melt-quenched amorphous Si–N–O (40 at.% Si, 40 at.% N and 20 at.% O), Cl interstitial (Cl_{i}), averaged over sites | HSE06 hybrid DFT (remark: this method failed its lab check in oxides; a learned potential made the glass) | transition level above valence band (+1/0): 1.16 eV | transition level below conduction band (+1/0): 3.52 eV | transition level above valence band (0/-1): 0.95 eV | transition level below conduction band (0/-1): 3.74 eV | transition level above valence band (+1/-1): 1.05 eV | transition level below conduction band (+1/-1): 3.63 eV
cuspidine (Ca4Si2O7F2), Al substitutional on Si (AlSi), 4e site at (0.23, 0.19, 0.63), most favorable growth conditions for the defect | r2SCAN with HSE06 band edges | formation energy with Fermi level in mid gap: 0.15 eV
orthorhombic Ba2AuZn5 (No. 63) | r2SCAN meta-GGA | absorption of a small sphere in water (400 to 700 nm): 24 μm²/μm³ | absorption of a small sphere in water (700 to 1350 nm): 3.9 μm²/μm³
orthorhombic ZrWRe2N6 (No. 40) | r2SCAN meta-GGA | net moment: 0.0 μB/atom